r²SCAN+rVV10 gives CsKS (space group P4/nmm) a total magnetic moment of 0.00 μB/formula unit.

r²SCAN+rVV10 predicts that CuCl (space group I4/m) has a net moment of 0.00 μB per formula unit.

DFT (PBEsol) gives Ru7Co3 (space group P-6m2) (remark: doubtful; another spin order may be lower) a total magnetic moment per formula unit of 3.51 μB.

r2SCAN meta-GGA gives La15Al15HfSnO48 (space group R3) a net magnetic moment of 0.00 μB per formula unit.